SrGd2Co2O7 in P21
functional: r2SCAN+U shifted to the HSE06 gap
refractive index at long wavelengths: 2.50
electronic permittivity: 6.27
refractive index at 589 nm: 3.55
birefringence at long wavelengths: 0.220
birefringence at 589 nm: 1.343
onset of direct absorption at 1 per μm: 1.94 eV

triclinic C10H11NO2S in P-1
functional: r2SCAN+rVV10 shifted to the HSE06 gap
refractive index at long wavelengths: 1.87
electronic permittivity: 3.48
refractive index at 589 nm: 1.96
birefringence at long wavelengths: 0.626
birefringence at 589 nm: 0.804
onset of direct absorption at 1 per μm: 3.54 eV

monoclinic K3TlY2O6 in C2/m
functional: r2SCAN shifted to the HSE06 gap
refractive index at long wavelengths: 1.93
electronic permittivity: 3.71
refractive index at 589 nm: 1.99
birefringence at long wavelengths: 0.114
birefringence at 589 nm: 0.135
Abbe number: 19

rhombohedral SbSiSe3 in R-3
functional: r2SCAN+rVV10 shifted to the HSE06 gap
refractive index at long wavelengths: 3.47
electronic permittivity: 12.0
refractive index at 589 nm: 4.44
birefringence at long wavelengths: 0.261
birefringence at 589 nm: 1.116
onset of direct absorption at 1 per μm: 1.39 eV